Simulation summary

Au2AgIn3Sn6 [#8] by DFT (PBEsol) → volume of the conventional unit cell (24 atoms) 574.7 Å³
PdSnS [Pca21] by DFT (r2SCAN) → volume of the conventional unit cell 235.2 Å³, number of atoms in the cell 12
WOS2 [P4212] by r²SCAN+D4 → volume of the conventional unit cell 139.5 Å³, number of atoms in the cell 8
TiSi3C4 [#160] by GFN1-xTB (tight binding) → volume of the conventional unit cell (hexagonal axes) 270.8 Å³, number of atoms in the cell 24, volume per atom 11.28 Å³